Simulation summary

| compound | space group | case | functional | result |
|---|---|---|---|---|
| LiAl2S3I | Cm | - | PET-MAD-S 1.6 (machine-learned potential) | arithmetic mean of the Voigt and Reuss shear moduli 19.40 GPa; Hill-averaged Young's modulus 48.71 GPa; VRH Poisson's ratio 0.255; speed of sound (longitudinal, polycrystalline) 4.561 km s⁻¹; polycrystalline transverse sound velocity 2.614 km s⁻¹; elastic Debye temperature θ<sub>D</sub> 300.9 K |
| Ti2HfS4Se2 | Cm | on the lattice of Ti2PtS4Se2 | r2SCAN+D3(BJ) | ⟨d<sub>NN</sub>⟩ 2.440 Å; average Hf-site bond length (6 nearest neighbors) 2.516 Å |
| Te<sub>4</sub>O<sub>9</sub> | R-3, No. 148 | - | r2SCAN and r2SCAN+rVV10 | maximum polar LO phonon wavenumber 810 1/cm |
| NiPt3O8 | R-3m | - | r2SCAN+rVV10 shifted to the HSE06 gap | long-wavelength refractive index 2.83; high-frequency dielectric constant ε<sub>∞</sub> 7.98; RI at 589 nm 3.41; optical birefringence (λ → ∞) 0.787; birefringence Δn at 589 nm 1.415; absorption threshold for vertical transitions at α = 1 μm⁻¹ 1.98 eV |
| MoMnLaCaO<sub>6</sub> | Pc, No. 7 | - | r2SCAN+U | Mn rms displacement from equilibrium along a, ⟨u_a²⟩^(1/2), at 298 K 0.079 Å; square root of the b-axis mean-square displacement of Mn at 298 K 0.074 Å; square root of the c-axis mean-square displacement (MSD) of Mn at 298 K 0.073 Å; Mo rms displacement from equilibrium along a, ⟨u_a²⟩^(1/2), at 298 K 0.063 Å; square root of the b-axis mean-square displacement of Mo at 298 K 0.062 Å; square root of the c-axis mean-square displacement (MSD) of Mo at 298 K 0.065 Å |
| Nb3Ga2 | P4/mbm | - | r2SCAN | ρ(300 K) for 8 nm × 8 nm wire from r2SCAN 24.0 micro-ohm cm |
| ordered Li<sub>2</sub>Mg<sub>1.5</sub>Hg<sub>0.5</sub>HfO<sub>5</sub> | C2, No. 5 | - | r2SCAN | magnetization M 0.00 μ_B/atom |
| ZnBi<sub>2</sub>O<sub>5</sub> | Pbca, No. 61 | - | r2SCAN | ⟨q<sub>Bader</sub>⟩(Bi) 2.27 e; ⟨q<sub>Bader</sub>⟩(Zn) 1.37 e; ⟨q<sub>Bader</sub>⟩(O) -1.18 e |